1. C28H18Cl6Cu2N2O16 in P-1: r2SCAN+rVV10 energy above hull (E_hull) 271 meV/atom, E_coh per atom 5.03 eV/atom, mass per unit volume 2.09 g/cm3
2. TaO2(101)/Sb(0001) interface: r2SCAN+rVV10 minimum distance across the interface d_min 2.83 Å